Hf4CuN2 in Cmcm, No. 63 by HSE06 → phonon MFP at 50% of cumulative κ_L at 300 K from the HSE06 Boltzmann transport equation 51.3 nm, fractional four-phonon scattering rate Γ_4/Γ_tot of heat-carrying phonons at 300 K from the HSE06 Boltzmann transport equation (BTE) 5.9 %